Computed values

FePdSb₂Ti₂ in I-42d by r2SCAN => average Bader charge of Ti 1.37 e, average Bader charge of Fe -0.74 e, average Bader charge of Pd -1.20 e, average Bader charge of Sb -0.40 e